Computed values

Within r²SCAN, the (101̄1) surface of nickel platinum silicide (Ni₂PtSi₄) in R3̄m, #166 (spin polarization neglected) is found to have a surface energy σ of 1.51 J/m^2.
Within r²SCAN, orthorhombic lanthanum indate is found to have a rigidity modulus of 62.9 GPa, a Young's modulus of 167 GPa, a Poisson's ratio of 0.33, a density of 7.12 g/cc, a bulk modulus of elasticity of 158 GPa and a universal anisotropy factor AU of 0.08.
ScRh6Ga5 in Cmmm was studied in r²SCAN, where its N_3d(EF) of Sc in states/(eV·Sc atom) equals 0.22, its N_4d(EF) of Rh in states/(eV·Rh atom) equals 0.40, its N_4s(EF) of Ga in states/(eV·Ga atom) equals 0.013 and its N_4p(EF) of Ga in states/(eV·Ga atom) equals 0.17.
strontium silver iron nitride (Sr₂AgFe₂N₃) in C2/c, #15 was studied in r²SCAN, where its average spin moment ms per Fe site including the moments it induces equals 2.96 Bohr magnetons.
Within perturbation theory for the dielectric response (r2SCAN), BaS2 in C2/c is found to have a clamped-ion dielectric constant ε∞ for polaron modeling of 4.71.
Within BLYP, wurtzite beryllium oxide is found to have a longitudinal sound velocity of 11.9 km/s, a transverse sound velocity vt of 7.34 km/s and a TD of 1252 K. Experiment gives it a longitudinal speed of sound of 12.157 km/s (wurtzite, 298 K, Hill average of single-crystal elastic constants, ultrasonic pulse), a transverse speed of sound of 7.03 km/s (ceramic, Thermalox grade, sample density 2.84 g/cm3) and a Debye temperature of 1173 K.
Within r2SCAN with HSE06 band edges, Li_Sr in Sr₂B₅O₉(OH)·H₂O in P1, #1 (on the 1a site, fractional coordinates 0.0, 0.81, 0.48) (remark: further charges may be stable) is found to have a zero-phonon line (ZPL) for electron capture at q = 0 of 4.70 eV, a relaxation energy for electron capture in charge state 0 of 1.81 eV, an average phonon energy for electron capture in charge state 0 of 126 meV, a classical ΔEb for nonradiative electron capture at charge 0 of 1.16 eV, an emission peak energy for radiative electron capture in charge state 0 of 2.89 eV and a photoluminescence linewidth at room temperature for recombination of a conduction-band electron with the defect in charge state 0 of 1.13 eV.
Within r²SCAN, the (010) surface of Rb2UO2Cl4·2H2O in P-1 (ending in Cl over H) is found to have an outward shift δz of outer Cl atoms with respect to mid-slab of -0.05 Å.